DFT results

Na2CeCu2S4 [C2/m, #12] by r²SCAN → volume of the unit cell 363.4 Å³, number of atoms in the cell 18
Ba7PbNb16O48 [Fmm2] by r²SCANh → volume of the unit cell (288 atoms) 3992 Å³
Ca2SnSbI5 [P3m1, #156] by r²SCAN+rVV10 → volume of the unit cell (9 atoms) 360.7 Å³, volume per atom 40.08 Å³
Ra2SrS3 [Immm] by r²SCAN → volume of the unit cell 400.6 Å³, number of atoms in the cell 12, volume per atom 33.39 Å³
Bi4SiGeO10 [Cm, #8] by r²SCAN → volume of the unit cell (32 atoms) 459.1 Å³
CaSn2F6 [P-1, #2] by r²SCAN+rVV10 → volume of the unit cell (Z = 2) 287.5 Å³
TiPtIn [F-43m, #216] by r²SCAN+rVV10 → volume of the unit cell (Z = 4) 238.8 Å³
cubic RbCdF3 [Pm-3m] by LDA+U → volume of the unit cell (Z = 1) 81.85 Å³